Calculated properties

| Crystal | Symmetry | System | Method | Result |
|---|---|---|---|---|
| ScTiSbO6 | P-31c | vacant Ti site (Va_Ti) | HSE06 | (-1/-2) CTL above the VBM 1.64 eV; (-1/-2) CTL below the CBM 2.80 eV; (-2/-4) CTL above the VBM 2.16 eV; (-2/-4) CTL below the CBM 2.28 eV |
| Cu2ZnSiSe4 | Pmn21 | +1% biaxial strain in the (010) plane | SevenNet-0 (machine-learned potential) | ΔE vs. the undeformed cell 1.153 meV/atom; average in-plane stress (σ_xx + σ_yy)/2 (tensile > 0) 0.851 GPa |
| C6H6NBr | P21/m | - | r2SCAN+rVV10 shifted to the HSE06 gap | long-wavelength refractive index 1.78; high-frequency dielectric constant ε_∞ 3.15; n(589 nm) 1.82; Δn(λ → ∞) 0.431; birefringence value (Δn) at λ = 589 nm 0.480; ν_d 26 |
| Bi2AsS2 (100) | C2/m | S termination above Bi and As, from the bulk band edges | r2SCAN+rVV10 | surface electron affinity 4.7 eV |